## zinc aluminum zirconium nitride ZnAl3ZrN5 in R3m
r²SCAN results
net magnetic moment μ: 0.00 μB/atom

## Hg3TiTcO3F7 in Pc
r²SCAN results
net magnetic moment μ: 0.00 μB/atom